We ran r2SCAN on SrTa2O6 (space group P63/mcm) and found that its cell volume V is 261.2 Å³, its number of atoms in the cell is 18 and its volume per atom is 14.51 Å³.
We ran SevenNet-l3i5 (machine-learned potential) on rhombohedral RuTaCN (space group R3m, no. 160) and found that its cell volume V (hexagonal axes) is 147.6 Å³, its number of atoms in the cell is 12 and its volume per atom is 12.30 Å³.
When TlNiGaF6 (space group P312) is calculated with r2SCAN, the cell volume V (Z = 1) is 142.9 Å³ and the volume per atom is 15.88 Å³.
We ran r2SCAN on tetragonal Au4Ag3Cu (space group I4/mmm, no. 139) and found that its cell volume V (Z = 2) is 267.0 Å³ and its volume per atom is 16.69 Å³.